Computed values

AuRuSc2 [P4_2/mmc]
functional: r2SCAN
volume of the conventional unit cell (Z = 4): 284.6 Å³

YbAuSb [P63mc]
functional: PBEsol
volume of the conventional unit cell (Z = 2): 139.0 Å³

SnSr2SiGe [Pm]
functional: LDA
volume of the conventional unit cell: 129.2 Å³
number of atoms in the cell: 5

Li2O [Pnma]
functional: AM05
volume of the conventional unit cell: 94.77 Å³
number of atoms in the cell: 12

SmSF [P4/nmm]
functional: r2SCAN
volume of the conventional unit cell: 103.7 Å³
number of atoms in the cell: 6

LaTiSi3 [P63/mmc]
functional: PBEsol
volume of the conventional unit cell (10 atoms): 186.5 Å³
volume per atom: 18.65 Å³

PuSi2 [Cmmm]
functional: HSE06
remark: doubtful: the cell isn't fully relaxed
volume of the conventional unit cell: 113.4 Å³
number of atoms in the cell: 6

AlGaIn2Se6 [C2/c]
functional: HSE06
volume of the conventional unit cell: 1075 Å³
number of formula units Z: 4
volume per atom: 26.87 Å³

PtW [Pmma]
functional: PBEsol
volume of the conventional unit cell (4 atoms): 60.19 Å³
volume per atom: 15.05 Å³

Heusler InPd2Mg
functional: HSE06
volume of the conventional unit cell: 267.2 Å³
number of formula units Z: 4
volume per atom: 16.70 Å³

SnMgO2 [Ama2]
functional: SevenNet-l3i5 (machine-learned potential)
volume of the conventional unit cell (32 atoms): 581.1 Å³

Cd6HgSeTe6 [R3m]
functional: HSE06
volume of the conventional unit cell (hexagonal axes): 1447 Å³
number of atoms in the cell: 42

ZnMn3Ba2P4 [C222]
functional: r2SCAN
volume of the conventional unit cell (20 atoms): 427.2 Å³

Ba2LaRuS5O [I4mm]
functional: PBEsol
remark: not the ground state
volume of the conventional unit cell (20 atoms): 469.2 Å³

AlRu4Zr3 [Pmmm]
functional: r2SCAN
volume of the conventional unit cell (8 atoms): 130.8 Å³
volume per atom: 16.35 Å³

MoFeSe4Cl [P4/nmm]
functional: r2SCAN+rVV10
remark: doubtful
volume of the conventional unit cell (Z = 2): 392.6 Å³